crystal, space group, case, method, remark, result, observed
Ti4Pd5Zn, P4/mmm, -, r²SCAN, -, Ti 3d partial density of states at the Fermi level per eV per Ti atom 1.21; Pd 4d partial density of states at the Fermi level per eV per Pd atom 0.25; Zn 3d partial density of states at the Fermi level per eV per Zn atom 0.006, -
C14H14N2NiO5S2, P-1, -, r2SCAN+rVV10, -, C 2p PDOS per atom integrated over occupied states 2.6; occupied C 2p band center relative to the valence band maximum -5.69 eV; O 2p PDOS per atom integrated over occupied states 4.8; occupied O 2p band center relative to the valence band maximum -4.17 eV; S 3p PDOS per atom integrated over occupied states 3.8; occupied S 3p band center relative to the valence band maximum -3.16 eV, -
Pt2GaSi2, P63/mmc, -, r²SCAN, -, unscreened plasma frequency 6.45 eV; RMS Fermi velocity 9.82 ×10⁵ m/s; bulk resistivity × electron mean free path 11.9 ×10⁻¹⁶ Ω m²; lowest Drude plasma frequency 4.45 eV; largest principal plasma frequency 7.24 eV; ρλ along the most favorable axis 9.50 ×10⁻¹⁶ Ω m², -
BiCuSe2, Pnma, -, r2SCAN+rVV10, -, E_hull 26 meV/atom; energy of cohesion 3.33 eV/atom; mass per unit volume 7.28 g/cm³; ΔEf with SOC -0.260 eV/atom, "BiCuSe2 (phase not stated): formation enthalpy = -105.9 kJ/mol (298 K, EMF)"
AgNb2F11, Ibam, -, r²SCAN, -, Ag 4d PDOS per atom integrated over occupied states 9.9; occupied Ag 4d band center relative to the valence band maximum -0.29 eV; Nb 4d PDOS per atom integrated over occupied states 2.1; occupied Nb 4d band center relative to the valence band maximum -6.10 eV; F 2p PDOS per atom integrated over occupied states 5.5; occupied F 2p band center relative to the valence band maximum -4.39 eV, -
I4/mmm MoSi2(110) deposited on Pnnm FeAs2(010), -, -, r2SCAN+rVV10, this method failed a lab check: work of separation, work per unit area to separate the interface into two free surfaces 1.84 J/m^2, -
InHf4N3, P63/mmc, -, r²SCAN, -, unscreened intraband plasma energy 2.85 eV; minimum Drude plasma frequency over polarization directions 2.78 eV; lowest plasmon excitation energy 14.95 eV; −ε1/ε2 at 633 nm 0.18; solar absorptance at zero transmittance 37 %; T_lum (film thickness 10 nm) 18 %, -
Zn5In2S8, I-4m2, electrons as charge carriers, HSE06 + spin-orbit coupling, -, peak τ-scaled power factor σS²/τ at room temperature 1.8 ×10¹⁰ W/(m K² s); peak τ-scaled power factor σS²/τ at 600 K 5.0 ×10¹⁰ W/(m K² s); peak τ-scaled power factor σS²/τ at 900 K 9.3 ×10¹⁰ W/(m K² s), -
Sc3Cu2Zn4, C2/m, -, r²SCAN, -, principal component of the electric field gradient at the copper site 6.35 ×10²¹ V/m²; asymmetry parameter of the electric field gradient at Cu 0.20; magnitude of CQ(Cu) 33.8 MHz; highest-frequency Cu NQR line 17.0 MHz, -
Y/β-Ga2O3(100) interface, -, -, r2SCAN with HSE06 band edges, this method failed its lab check, n-type barrier height 0.03 eV; p-type barrier height 4.15 eV, -
Fe3Al2Sn, P-3m1, -, PET-OMat-S (machine-learned potential), -, "single-crystal elastic constant C44 73.51 GPa; Voigt-Reuss-Hill Poisson ratio ν_VRH 0.280; speed of sound (longitudinal, polycrystalline) 5.996 km/s; speed of sound (shear waves, polycrystal) 3.312 km/s; elastic Debye temperature θD 467.6 K", -
Zr2Ti2N3, C2/m, "(100) surface, ending in half a plane of N over Zr", r²SCAN, -, work function Φ 4.83 eV, -
Rb2MgSnCl6, Fm-3m, 119Sn Mössbauer spectrum, r2SCAN+rVV10, -, tin isomer shift referenced to SnO2 or CaSnO3 4.42 mm/s; nuclear quadrupole splitting of Sn 0.00 mm/s, -
Sc4Ni2Ru, R-3m, -, r²SCAN, -, closest Sc–Ni contact distance 2.69 Å; closest Sc–Ru contact distance 2.72 Å, -
Cs2Ni(NO3)4(001) slab, P-1, "top layer O, then O and CsN, from the bulk band edges", HSE06, -, surface IP 7.37 eV, -
CsKAsF6, P3m1, -, SevenNet-0 (machine-learned potential), -, minimum optical phonon frequency ω_min at the Γ point (imaginary modes negative) 40.67 1/cm, -
HoIrGe, Pnma, -, r²SCAN, -, C44 91.7 GPa; C55 75.1 GPa; C66 76.3 GPa, -
orthorhombic SiP2, Pbam, "S on P's site, site 4h at 0.04 0.88 0.5", r2SCAN+rVV10 with HSE06 band edges, -, (+1/0) defect level above the top of the valence band 1.82 eV; donor ionization energy (+1/0) 0.05 eV, -
BaW2TeO9, P21, hydrogen at an interstitial site (H_{i}), r2SCAN with HSE06 band edges, -, "PL FWHM (300 K, hole capture, initial charge 0) 0.69 eV", -
MnCo3As4, P2/m, -, r²SCAN, -, shear modulus G 63.1 GPa; Young's modulus of elasticity 159 GPa; Poisson's coefficient ν 0.26; mass per unit volume 7.56 g/cm³; bulk modulus under hydrostatic loading 111 GPa; universal anisotropic index 0.29, -
CoMn2Se4, C2/m, -, r2SCAN + spin-orbit coupling, -, magnetic polarization J (spin only) 0.79 T, -
Ag2HgGeS4, Pc, holes, HSE06 + spin-orbit coupling, -, 600 K Seebeck coefficient when doped to 1e+18 carriers per cubic centimeter 664 uV/K; 600 K Seebeck coefficient when doped to 1e+19 carriers per cubic centimeter 467 uV/K; 600 K Seebeck coefficient when doped to 1e+20 carriers per cubic centimeter 278 uV/K; 600 K Seebeck coefficient when doped to 1e+21 carriers per cubic centimeter 122 uV/K, -
Hf33.33O66.67 glass (at.%), -, "cobalt at an interstitial site (Co_{i}), at the VBM, averaged over sites, with fcc cobalt as the elemental reference", r²SCAN, the same calculation in HSE06 failed its lab check; a learned potential made the glass, formation energy in charge state +4 -3.80 eV; formation energy in charge state +3 -3.80 eV; formation energy in charge state +2 -3.05 eV; formation energy in charge state +1 -0.68 eV; formation energy in charge state 0 2.86 eV, -
MgMnS2, R3m, -, r²SCAN, -, mean atomic spin moment of manganese including its induced spin density 4.88 Bohr magnetons, -
LaRuZn11, C2/m, -, r²SCAN, -, formation energy per atom -0.22 eV/atom, -
ThZn4Ga3, P4/mmm, -, r²SCAN, -, "Ga 4s PDOS per atom integrated over occupied states 1.3; gallium 4s band centre (filled states only, Fermi level at zero) -7.12 eV; Ga 4p PDOS per atom integrated over occupied states 3.0; gallium 4p band centre (filled states only, Fermi level at zero) -3.21 eV", -
Pd3P2S8, P-3m1, on the r2SCAN+rVV10 structure, PBE0, -, computed direct band gap 3.51 eV, -
NpFeC2, Amm2, -, r²SCAN, -, nearest-neighbour C–C distance 1.42 Å; closest Fe–C contact distance 1.94 Å; closest Np–C contact distance 2.62 Å, -
Zn0.375Hg0.625Se/Mg0.5625Hg0.4375Se grown on InP(001), -, -, HSE06 + spin-orbit coupling, -, conduction band discontinuity ΔEc (positive if higher in Mg0.5625Hg0.4375Se) 0.591 eV; valence band discontinuity ΔEv (positive if higher in Zn0.375Hg0.625Se) 0.437 eV; computed band gap of Zn0.375Hg0.625Se 0.507 eV; computed band gap of Mg0.5625Hg0.4375Se 1.535 eV, -
NaCaAt3, P63/mmc, at 3 GPa, PBEsol, -, "minimum optical phonon frequency ω_min at the Γ point (imaginary modes negative) -67.87 1/cm; orientationally averaged electronic relative permittivity εr,∞ 4.987; long-wavelength index of refraction (isotropic average) 2.233; optical birefringence (extraordinary minus ordinary) -0.098", -
SrCaSn, P63/mmc, -, r²SCAN, -, R(450 nm) 53 %; R(550 nm) 55 %; R(633 nm) 50 %; R(650 nm) 49 %, -
BeAs2, I4122, -, HSE06, -, computed band gap 1.51 eV, -